{"compound": "AgCuY2", "space_group": "P4/mmm", "method": "r²SCAN", "closest Y–Cu contact distance [angstrom]": 3.01, "closest Y–Ag contact distance [angstrom]": 3.13}
{"compound": "AlRh4Mg2Ge", "space_group": "P4/mmm", "method": "r²SCAN", "closest Mg–Rh contact distance [angstrom]": 2.61, "closest Rh–Ge contact distance [angstrom]": 2.61, "closest Rh–Al contact distance [angstrom]": 2.62}